Computed values

ordered InAs0.75P0.25 in Pmm2, No. 25, manganese interstitial | the study of a defect (r2SCAN+rVV10, against HSE06's band edges) | interstitial's formation energy in mid-gap, from its element 0.23 eV